Simulation summary

Compound	Space group	measured	Method	Result
Mg-Cu-Ga compound Mg2Cu3Ga2	C2/m, #12	-	DFT (r2SCAN)	energy above the ground-state hull 80 meV atom⁻¹; energy of cohesion 3.11 eV/atom; total DOS at the Fermi energy 0.23 per eV per atom; unenhanced Sommerfeld coefficient γ 3.85 mJ/(mol K²); D_calc 5.85 g/cm^3
Sr-Ag-Ga compound Sr6Ag5Ga	Immm, #71	-	DFT (r2SCAN)	energy above the ground-state hull 65 meV atom⁻¹; energy of cohesion 2.59 eV/atom; total DOS at the Fermi energy 0.74 per eV per atom; unenhanced Sommerfeld coefficient γ 21.0 mJ/(mol K²); D_calc 5.31 g/cm^3
Mg2PdBi2	Ibam	-	DFT (r2SCAN)	energy above the ground-state hull 67 meV atom⁻¹; energy of cohesion 2.76 eV/atom; total DOS at the Fermi energy 0.42 per eV per atom; unenhanced Sommerfeld coefficient γ 4.95 mJ/(mol K²); D_calc 7.88 g/cm^3; ΔEf with SOC -0.330 eV/atom
Sr-La-Ag compound SrLaAg2	Fm-3m, #225	-	DFT (r2SCAN)	energy above the ground-state hull 34 meV atom⁻¹; energy of cohesion 3.11 eV/atom; total DOS at the Fermi energy 0.80 per eV per atom; unenhanced Sommerfeld coefficient γ 7.52 mJ/(mol K²); D_calc 6.50 g/cm^3
Zr-Ti-Co compound ZrTi2Co2	Cmc21, #36	-	DFT (r2SCAN)	energy above the ground-state hull 180 meV atom⁻¹; energy of cohesion 5.05 eV/atom; total DOS at the Fermi energy 0.86 per eV per atom; unenhanced Sommerfeld coefficient γ 10.20 mJ/(mol K²); D_calc 6.49 g/cm^3
CuCo2Se4	C2/m	-	DFT (r2SCAN)	energy above the ground-state hull 97 meV atom⁻¹; energy of cohesion 3.62 eV/atom; total DOS at the Fermi energy 0.41 per eV per atom; unenhanced Sommerfeld coefficient γ 6.72 mJ/(mol K²); D_calc 6.89 g/cm^3
calcium lanthanum telluride CaLa3Te4	Cmmm, #65	-	r2SCAN+rVV10	energy above the ground-state hull 25 meV atom⁻¹; energy of cohesion 4.95 eV/atom; total DOS at the Fermi energy 0.54 per eV per atom; unenhanced Sommerfeld coefficient γ 10.24 mJ/(mol K²); D_calc 6.04 g/cm^3; ΔEf with SOC -1.831 eV/atom
AsCu3S4	I-42m, #121	density = 4.478 g/cm³ (luzonite, X-ray density)	DFT (r2SCAN)	energy above the ground-state hull 22 meV atom⁻¹; energy of cohesion 3.58 eV/atom; total DOS at the Fermi energy 0.03 per eV per atom; unenhanced Sommerfeld coefficient γ 0.64 mJ/(mol K²); D_calc 4.51 g/cm^3
Ti-Cu-Zn compound TiCuZn2	P4/mmm, #123	-	DFT (r2SCAN)	energy above the ground-state hull 35 meV atom⁻¹; energy of cohesion 3.07 eV/atom; total DOS at the Fermi energy 0.38 per eV per atom; unenhanced Sommerfeld coefficient γ 3.60 mJ/(mol K²); D_calc 7.23 g/cm^3
Y4CoGa12	Im-3m	-	DFT (r2SCAN)	energy above the ground-state hull 29 meV atom⁻¹; energy of cohesion 3.82 eV/atom; total DOS at the Fermi energy 0.27 per eV per atom; unenhanced Sommerfeld coefficient γ 10.7 mJ/(mol K²); D_calc 6.73 g/cm^3
MgPtCuGa	F-43m	-	DFT (r2SCAN)	energy above the ground-state hull 90 meV atom⁻¹; energy of cohesion 4.03 eV/atom; total DOS at the Fermi energy 0.28 per eV per atom; unenhanced Sommerfeld coefficient γ 2.68 mJ/(mol K²); D_calc 10.12 g/cm^3; ΔEf with SOC -0.479 eV/atom
Hf6NS	R-3	-	DFT (r2SCAN)	energy above the ground-state hull 79 meV atom⁻¹; energy of cohesion 6.63 eV/atom; total DOS at the Fermi energy 0.37 per eV per atom; unenhanced Sommerfeld coefficient γ 6.96 mJ/(mol K²); D_calc 12.18 g/cm^3; ΔEf with SOC -0.890 eV/atom
Sc-Mg-Pt compound ScMg3Pt4	Pmma, #51	-	DFT (r2SCAN)	energy above the ground-state hull 7 meV atom⁻¹; energy of cohesion 5.00 eV/atom; total DOS at the Fermi energy 0.31 per eV per atom; unenhanced Sommerfeld coefficient γ 5.84 mJ/(mol K²); D_calc 11.6 g/cm^3; ΔEf with SOC -0.980 eV/atom
yttrium osmium boride Y2OsB6	Pbam, #55	-	DFT (r2SCAN)	energy above the ground-state hull 0.0 meV atom⁻¹; energy of cohesion 6.66 eV/atom; total DOS at the Fermi energy 0.07 per eV per atom; unenhanced Sommerfeld coefficient γ 1.44 mJ/(mol K²); D_calc 7.45 g/cm^3; ΔEf with SOC -0.709 eV/atom
YCo2B2	I4/mmm	-	DFT (r2SCAN)	energy above the ground-state hull 0.0 meV atom⁻¹; energy of cohesion 5.72 eV/atom; total DOS at the Fermi energy 0.30 per eV per atom; unenhanced Sommerfeld coefficient γ 3.50 mJ/(mol K²); D_calc 6.45 g/cm^3
Y-Th-Ru compound Y2ThRu3	P-3m1, #164	-	DFT (r2SCAN)	energy above the ground-state hull 7 meV atom⁻¹; energy of cohesion 5.92 eV/atom; total DOS at the Fermi energy 0.51 per eV per atom; unenhanced Sommerfeld coefficient γ 7.26 mJ/(mol K²); D_calc 9.69 g/cm^3; ΔEf with SOC -0.429 eV/atom
lanthanum americium nitride La4AmN5	I4, #79	-	DFT (r2SCAN)	energy above the ground-state hull 35 meV atom⁻¹; energy of cohesion 5.64 eV/atom; total DOS at the Fermi energy 0.09 per eV per atom; unenhanced Sommerfeld coefficient γ 2.2 mJ/(mol K²); D_calc 7.93 g/cm^3; ΔEf with SOC -1.477 eV/atom
ordered Sc2Ga0.5Al0.5N	P-6m2, #187	-	DFT (r2SCAN)	energy above the ground-state hull 118 meV atom⁻¹; energy of cohesion 5.31 eV/atom; total DOS at the Fermi energy 0.53 per eV per atom; unenhanced Sommerfeld coefficient γ 5.00 mJ/(mol K²); D_calc 3.97 g/cm^3
Sc5Sn3Si	P63/mcm	-	DFT (r2SCAN)	energy above the ground-state hull 0.0 meV atom⁻¹; energy of cohesion 4.61 eV/atom; total DOS at the Fermi energy 0.54 per eV per atom; unenhanced Sommerfeld coefficient γ 11.43 mJ/(mol K²); D_calc 5.13 g/cm^3; ΔEf with SOC -0.772 eV/atom
La5Rh3In2	I213	-	DFT (r2SCAN)	energy above the ground-state hull 14 meV atom⁻¹; energy of cohesion 4.82 eV/atom; total DOS at the Fermi energy 1.06 per eV per atom; unenhanced Sommerfeld coefficient γ 25.0 mJ/(mol K²); D_calc 7.69 g/cm^3
Sr-Mg-Pd compound Sr2Mg12Pd7	P-6, #174	-	DFT (r2SCAN)	energy above the ground-state hull 21 meV atom⁻¹; energy of cohesion 3.03 eV/atom; total DOS at the Fermi energy 0.32 per eV per atom; unenhanced Sommerfeld coefficient γ 16.0 mJ/(mol K²); D_calc 4.68 g/cm^3
Nb-Mn-Zn compound NbMn4Zn	F-43m, #216	-	DFT (r2SCAN)	energy above the ground-state hull 132 meV atom⁻¹; energy of cohesion 3.41 eV/atom; total DOS at the Fermi energy 0.53 per eV per atom; unenhanced Sommerfeld coefficient γ 7.50 mJ/(mol K²); D_calc 7.74 g/cm^3
AgGa2Al5	I4/mmm	-	DFT (r2SCAN)	energy above the ground-state hull 82 meV atom⁻¹; energy of cohesion 3.24 eV/atom; total DOS at the Fermi energy 0.30 per eV per atom; unenhanced Sommerfeld coefficient γ 5.60 mJ/(mol K²); D_calc 4.86 g/cm^3
magnesium scandium niobium nitride MgSc2Nb3N6	C2/m, #12	-	DFT (r2SCAN)	energy above the ground-state hull 110 meV atom⁻¹; energy of cohesion 6.39 eV/atom; total DOS at the Fermi energy 0.26 per eV per atom; unenhanced Sommerfeld coefficient γ 7.3 mJ/(mol K²); D_calc 6.14 g/cm^3
Nb5In2Ga	I4/mcm	-	DFT (r2SCAN)	energy above the ground-state hull 33 meV atom⁻¹; energy of cohesion 5.15 eV/atom; total DOS at the Fermi energy 0.53 per eV per atom; unenhanced Sommerfeld coefficient γ 10.08 mJ/(mol K²); D_calc 8.62 g/cm^3
Ni-Rh-Ir compound NiRh4Ir4	I4/mmm, #139	-	DFT (r2SCAN)	energy above the ground-state hull 20 meV atom⁻¹; energy of cohesion 6.11 eV/atom; total DOS at the Fermi energy 1.18 per eV per atom; unenhanced Sommerfeld coefficient γ 24.93 mJ/(mol K²); D_calc 16.79 g/cm^3; ΔEf with SOC -0.019 eV/atom
molybdenum nickel phosphide Mo9Ni7P6	P-1, #2	-	DFT (r2SCAN)	energy above the ground-state hull 19 meV atom⁻¹; energy of cohesion 5.17 eV/atom; total DOS at the Fermi energy 0.65 per eV per atom; unenhanced Sommerfeld coefficient γ 33.9 mJ/(mol K²); D_calc 8.78 g/cm^3
nickel boride Ni5B2	C2/c, #15	-	DFT (r2SCAN)	energy above the ground-state hull 0.0 meV atom⁻¹; energy of cohesion 5.35 eV/atom; total DOS at the Fermi energy 0.46 per eV per atom; unenhanced Sommerfeld coefficient γ 7.63 mJ/(mol K²); D_calc 8.26 g/cm^3
La-Rh-Pt compound La2RhPt9	Cmmm, #65	-	DFT (r2SCAN)	energy above the ground-state hull 0.0 meV atom⁻¹; energy of cohesion 6.17 eV/atom; total DOS at the Fermi energy 0.70 per eV per atom; unenhanced Sommerfeld coefficient γ 19.7 mJ/(mol K²); D_calc 15.96 g/cm^3; ΔEf with SOC -0.774 eV/atom
KSrB12	Fm-3m	-	DFT (r2SCAN)	energy above the ground-state hull 0.0 meV atom⁻¹; energy of cohesion 5.81 eV/atom; total DOS at the Fermi energy 0.11 per eV per atom; unenhanced Sommerfeld coefficient γ 3.6 mJ/(mol K²); D_calc 2.88 g/cm^3
potassium scandium osmium oxide K3ScOs2O9	P-3m1, #164	-	DFT (r2SCAN)	energy above the ground-state hull 0.0 meV atom⁻¹; energy of cohesion 5.14 eV/atom; total DOS at the Fermi energy 0.26 per eV per atom; unenhanced Sommerfeld coefficient γ 9.3 mJ/(mol K²); D_calc 6.20 g/cm^3; ΔEf with SOC -1.920 eV/atom
LaPSi	Cmcm, #63	-	DFT (r2SCAN)	energy above the ground-state hull 98 meV atom⁻¹; energy of cohesion 5.11 eV/atom; total DOS at the Fermi energy 0.21 per eV per atom; unenhanced Sommerfeld coefficient γ 1.47 mJ/(mol K²); D_calc 4.71 g/cm^3